compound & space group & system & functional & result \\
\hline
La2ScSnC & P4/mmm & - & r²SCAN & calculated band gap 0.00 eV \\
InCu$_2$SiS$_4$ & I$\bar{4}$2m & - & PET-MAD-S 1.6 (machine-learned potential) & volume 19.7 Å³ per atom \\
In$_2$Al$_5$P$_5$As$_2$ & R3m & - & PBEsol & calculated smallest direct gap 1.518 eV \\
WNi14Al & P4/mmm & - & r²SCAN & net moment 0.37 μB per atom \\
rock-salt AgBr & Fm$\bar{3}$m & n-type conduction & r²SCAN + SOC & highest power factor over relaxation time (300 K) 1.9 ×10¹⁰ W/(m K² s); highest power factor over relaxation time (600 K) 5.4 ×10¹⁰ W/(m K² s); highest power factor over relaxation time (900 K) 9.7 ×10¹⁰ W/(m K² s) \\
K$_2$NiP & P$\bar{6}$m2 & - & r²SCAN & volume 28.3 Å³ per atom \\
Ba2ScP2 & C2/c & C substituting for P, 1 in 12 & r²SCAN & density of states within about 0.4 eV of the Fermi level 0.551 states/eV per atom \\
Ca2MgO3 & Immm & (001) surface, 9.8 Å film & HSE06 & calculated band gap 3.10 eV \\
V$_2$ZnSn$_2$ & C2/m & - & r²SCAN & net moment 0.00 μB per atom \\
Gd$_2$TiO$_5$ & C2/c & - & HSE06 & net moment 0.00 μB per atom \\
KF·2H$_2$O & Pmc2$_1$ & - & HSE06 & calculated least direct gap 7.49 eV; calculated band gap with spin-orbit coupling 7.27 eV \\
SrCd$_2$Ge$_2$ (100) surface & I4/mmm & 8.9 Å film & HSE06 & density of states within about 0.2 eV of the Fermi level 0.325 states/eV per atom \\
Ga$_3$Al$_3$O$_8$ & Cm & - & r²SCAN & calculated band gap 2.77 eV \\
Zr-terminated CaZrO$_3$ (010)/Nb (110) interface & - & - & r²SCAN+rVV10 with HSE06 band edges & electron barrier 1.56 eV \\
Nb$_2$Ga$_5$ & P4/mbm & neutral V$_\text{Nb}$ defect, Nb-rich & r²SCAN & defect formation energy 1.34 eV \\
Sc3RuPt2 & P4/mmm & - & r²SCAN & plasma frequency 4.88 eV; rms Fermi velocity 6.94 ×10⁵ m/s; resistivity times mean free path 15.2 ×10⁻¹⁶ Ω m²; lowest plasma frequency 3.83 eV; highest plasma frequency 5.32 eV; resistivity times mean free path along best axis 12.8 ×10⁻¹⁶ Ω m² \\